Simulation summary

Fe<sub>3</sub>Pt<sub>4</sub>Cu [P4/mmm, tetragonal] by r2SCAN meta-GGA (remark: metallic, and in good metals electrons carry most of the heat) → B/G 2.64, longitudinal sound velocity v<sub>L</sub> 4.62 km s⁻¹, speed of sound (transverse waves) 2.32 km s⁻¹, v<sub>m</sub> 2.60 km s⁻¹, Debye temperature T<sub>D</sub> 323 K, minimum phonon thermal conductivity 0.90 W m⁻¹ K⁻¹
Ca<sub>2</sub>MgIr<sub>4</sub>Ge<sub>3</sub> [P-4m2, tetragonal] by r2SCAN meta-GGA (remark: metallic, and in good metals electrons carry most of the heat) → B/G 2.83, longitudinal sound velocity v<sub>L</sub> 4.50 km s⁻¹, speed of sound (transverse waves) 2.21 km s⁻¹, v<sub>m</sub> 2.48 km s⁻¹, Debye temperature T<sub>D</sub> 281 K, minimum phonon thermal conductivity 0.72 W m⁻¹ K⁻¹
La<sub>6</sub>InBi<sub>2</sub>Te<sub>3</sub> [C2/m, monoclinic] by r2SCAN+rVV10 (remark: metallic, and in good metals electrons carry most of the heat) → B/G 1.92, longitudinal sound velocity v<sub>L</sub> 3.63 km s⁻¹, speed of sound (transverse waves) 2.01 km s⁻¹, v<sub>m</sub> 2.24 km s⁻¹, Debye temperature T<sub>D</sub> 204 K, minimum phonon thermal conductivity 0.40 W m⁻¹ K⁻¹
YRh<sub>3</sub>Ge<sub>2</sub> [Imma, orthorhombic] by r2SCAN meta-GGA (remark: metallic, and in good metals electrons carry most of the heat) → B/G 1.97, longitudinal sound velocity v<sub>L</sub> 5.60 km s⁻¹, speed of sound (transverse waves) 3.08 km s⁻¹, v<sub>m</sub> 3.44 km s⁻¹, Debye temperature T<sub>D</sub> 400 K, minimum phonon thermal conductivity 1.0 W m⁻¹ K⁻¹